Simulation summary

Boltzmann equation in the hybrid HSE06 gives zircon-type titanium orthosilicate (temperature: 300) an average κL at 300 K (HSE06, BTE) of 7.90 W/m·K, a smallest principal value of the HSE06 BTE lattice thermal conductivity tensor at 300 K of 6.95 W/m·K, a ratio of κL along the most conductive direction to that along the least conductive at 300 K (Boltzmann transport, HSE06) of 1.20, a mean relative phonon linewidth at 300 K (BTE, HSE06) of 2.36 % and a coherence fraction κC/κL at 300 K (HSE06, BTE) of 10.37 %.
DFT-LDA predicts that PbSi6C3Ge4 in Cm (remark: doubtful: it includes the strain energy of another functional's geometry) has a formation energy per atom of 0.18 eV atom⁻¹.
DFT (r2SCAN) gives Zn2HgMgSe2S2 in Cm a Debye temperature ΘD from the average sound velocity of 242.3 K.
r2SCAN+rVV10 predicts that tungsten molybdenum selenide (WMo3Se8) in P-6m2 has a pressure derivative of the highest mode frequency of 2.2 cm-1/GPa, a Grueneisen coefficient of the highest-lying vibrational mode of 0.24, a minimum Grüneisen coefficient of vibrational modes with wavenumbers of at least 50 cm-1 of 0.2 and a B0 of 39 GPa.